Calculated properties

SrNi2Ge2 (I4/mmm) by r²SCAN -> shear modulus 39.0 GPa, Young's modulus 99.0 GPa, Poisson ratio 0.27, density 6.52 g/cm³, hydrostatic bulk modulus 68.8 GPa, universal anisotropy index 0.77
HfNa3F8 (Cmcm, no. 63) by r²SCAN -> electrons per atom (filled shells, Hf 5d) 1.4, band centre from the valence band top (filled shells, Hf 5d) -2.00 eV, electrons per atom (filled shells, F 2p) 5.6, band centre from the valence band top (filled shells, F 2p) -1.00 eV